Simulation summary

V₂TiSe₆ (No. 12), 2D sheet, 2 layers; rVV10; cleaving energy 0.44 J/m²